First-principles data

Q: What does r2SCAN+rVV10 give for the (103) surface of La4SnBi2 (I-42d)?
A: The surface energy per unit area is 0.95 J m⁻².

Task: estimate the r2SCAN result for Na$_{4}$GeS$_{4}$ (P$\bar{4}$2$_{1}$c).
Answer: n(Ge 4s) per atom summed over filled states 1.2, centroid of the occupied Ge 4s PDOS (E$_{VBM}$ = 0) -9.38 eV, n(Ge 4p) per atom summed over filled states 2.2, n(S 3p) per atom summed over filled states 5.0 and centroid of the occupied S 3p PDOS (E$_{VBM}$ = 0) -1.48 eV

Task: estimate the r2SCAN result for NbCuGa (P2$_{1}$/m).
Answer: computed band gap 0.00 eV

Task: estimate the optPBE-vdW result for HfTaN2 (P63/mmc).
Answer: mean atomic volume 11.3 Å³ per atom